With PBEsol+DMFT, we obtain for AlCr7 (space group I4/mmm, no. 139) an electronic heat capacity coefficient of 15.072 mJ/(mol K²). Calculations on 1T-VS2 (uniaxially strained by -1.2% along [11-20]) with PBEsol+DMFT yield an electronic heat capacity coefficient of 9.177 mJ/(mol K²). Calculations on Co8Nb (space group I4/mmm, no. 139) with PBEsol+DMFT yield an electronic heat capacity coefficient of 104.22 mJ/(mol K²). Calculations on Ru3Ni2 (space group R-3m, no. 166) with PBEsol+DMFT yield an electronic heat capacity coefficient of 25.405 mJ/(mol K²). With PBEsol+DMFT, we obtain for Cu6PtNiCo2 (space group Pm, no. 6) an electronic heat capacity coefficient of 85.71 mJ/(mol K²). Calculations on AlRuSc2 (space group P4/mmm, no. 123) (P = 1.5 GPa) with PBEsol+DMFT yield an electronic heat capacity coefficient of 3.964 mJ/(mol K²). With PBEsol+DMFT, we obtain for L12 Ni3Ge an electronic heat capacity coefficient of 7.696 mJ/(mol K²). Calculations on Ni4PtCoW6 (space group Amm2, no. 38) (using the Fe6CoPtNi4 cell parameters) with PBEsol+DMFT yield an electronic heat capacity coefficient of 19.46 mJ/(mol K²). With PBEsol+DMFT, we obtain for Nb2WO6 (space group C2, no. 5) (using the WTi2O6 cell parameters) an electronic heat capacity coefficient of 20.295 mJ/(mol K²). With PBEsol+DMFT, we obtain for PtMn4Ta (space group F-43m, no. 216) an electronic heat capacity coefficient of 22.974 mJ/(mol K²). With PBEsol+DMFT, we obtain for the (110) facet of Fe2CsSe3 (space group Cmcm, no. 63) (22.1 Å slab) an electronic heat capacity coefficient of 20.142 mJ/(mol K²). With PBEsol+DMFT, we obtain for Ga2Rh2Sr (space group I4/mmm, no. 139) an electronic heat capacity coefficient of 3.175 mJ/(mol K²). Calculations on the (010) facet of ZnAgNiLa2 (space group P2_1/m, no. 11) (9.0 Å slab) with PBEsol+DMFT yield an electronic heat capacity coefficient of 8.175 mJ/(mol K²). Calculations on SnLiPd2 (space group Fm-3m, no. 225) with PBEsol+DMFT yield an electronic heat capacity coefficient of 3.280 mJ/(mol K²). With PBEsol+DMFT, we obtain for Hf5TiSi4 (space group P4/m) an electronic heat capacity coefficient of 19.79 mJ/(mol K²). Calculations on the (110) facet of GaNiPtRh (space group F-43m, no. 216) (8.4 Å slab) with PBEsol+DMFT yield an electronic heat capacity coefficient of 31.140 mJ/(mol K²). With PBEsol+DMFT, we obtain for MoAs (space group P-6m2, no. 187) ([0001] axis strained by -3%, remaining dimensions unchanged) an electronic heat capacity coefficient of 2.502 mJ/(mol K²). Calculations on MoZr2Ge2 (space group P4/mbm, no. 127) with PBEsol+DMFT yield an electronic heat capacity coefficient of 3.650 mJ/(mol K²). Calculations on AuVO2 (space group R-3m) (at 15 GPa) with PBEsol+DMFT yield an electronic heat capacity coefficient of 11.572 mJ/(mol K²). With PBEsol+DMFT, we obtain for the (001) facet of MnWTa2 (space group Pmma, no. 51) (8.8 Å slab) an electronic heat capacity coefficient of 8.944 mJ/(mol K²). Calculations on AuAg3Ti3 (space group Cmcm, no. 63) (Cmcm ordered phase, 56% dissimilar pairs) with PBEsol+DMFT yield an electronic heat capacity coefficient of 20.741 mJ/(mol K²). With PBEsol+DMFT, we obtain for NiYSiN (space group P4/nmm, no. 129) an electronic heat capacity coefficient of 4.428 mJ/(mol K²). Calculations on NiSiP (space group F-43m, no. 216) (using the NiAlP cell parameters) with PBEsol+DMFT yield an electronic heat capacity coefficient of 4.050 mJ/(mol K²). With PBEsol+DMFT, we obtain for MoVFeAl (space group P4mm) an electronic heat capacity coefficient of 46.52 mJ/(mol K²).